First-principles data

[DFT-r2SCAN] SrGaAlSe4 (P4/nbm): electron band mass = 0.33 m₀
[r2SCAN+rVV10] SrUI₆ (C2/c, no. 15): modulus of the U atomic spin moment with SO coupling = 1.93 μB, net spin magnetic moment including spin–orbit interaction = 1.92 μB per formula unit
[DFT-r2SCAN] TiTaSb (I4/mmm, no. 139): average volume per atom = 19.5 Å^3/atom
[linear response in r2SCAN] ScHf₅ (P6̄2m, no. 189): EPC constant λ = 0.31
[DFT-r2SCAN] MgZrIn₂ (I4/mmm, no. 139): intraband plasma frequency = 4.01 eV, r.m.s. Fermi speed = 5.35 ×10⁵ m/s, figure of merit ρ0λ = 17.1 ×10⁻¹⁶ Ω m², minimum plasma energy ħω_p = 2.66 eV, maximum Drude plasma frequency = 4.53 eV, figure of merit ρλ along the optimal transport axis = 13.6 ×10⁻¹⁶ Ω m²
[HISS] SrPtP₂ (P2/m, no. 10), on the lattice of SrPtAs2: softest optical mode frequency at q = 0 (negative if unstable) = 78.18 cm-1
[LAK] TaAl (P4/mmm, no. 123), on the lattice of TaRu: average DOS within approximately ±0.2 eV of the Fermi level = 0.613 states/eV per atom, average Fermi velocity = 5.712 10⁵ m/s
[rVV10] CdPSe₂S (C2/m, no. 12) (remark: without LO-TO splitting): highest phonon wavenumber at q = 0 (without LO–TO splitting) = 516 cm-1
[DFT-r2SCAN] Cr₃Sb(PO₄)₆ (P1, no. 1), 121Sb Mössbauer spectroscopy: Sb IS vs. InSb = 9.64 mm/s, nuclear quadrupole coupling constant of antimony = -0.61 mm/s, main component Vzz of the EFG tensor at Sb = 1.40 ×10²¹ V/m², electric field gradient asymmetry η at the antimony nucleus = 0.94
[DFT-PBEsol] olivine-type LiNiPO₄: E_f = -1.90 eV per atom
[DFT-r2SCAN] Na₃B₅O₈S (P2₁/c, no. 14): electron mass 17° off the [101] direction = 0.47 m₀, electron m* (∥ b) = 0.59 m₀, electron mass 19° off the [101̄] direction = 0.67 m₀
[r2SCAN+U] LiFe(SeO3)2 (I-42d): energy offset ΔE to the next same-spin valence band = 0.00 eV
[DFT-r2SCAN] Cu15Si4 (I-43d): square root of the per-axis mean-square displacement (MSD) of Cu at 0 K = 0.045 angstrom, square root of the per-axis mean-square displacement (MSD) of Si at 0 K = 0.048 angstrom
[DFT-r2SCAN] Mg₂Au₆Zn (P4₂/mnm, no. 136): average volume per atom = 16.9 Å^3/atom
[LC-ωPBE] antifluorite Li₂Te, -0.5% biaxial strain in the (001) plane: softest optical mode frequency at q = 0 (negative if unstable) = 272.0 cm-1
[DFT-r2SCAN] Mg₃Pt₂ (P3̄m1, no. 164): mean Bader basin volume V_Bader of Mg = 6.3 Å^3, mean Bader basin volume V_Bader of Pt = 36.4 Å^3